DFT results

According to r2SCAN (on a learned potential's structures, which DFT didn't relax again where its forces were small, with any size correction from that potential's own relaxations), n = 2 Ruddlesden–Popper Sr3Ti2O7 has a lowest energy barrier for long-range migration of interstitial Cu of 0.19 eV.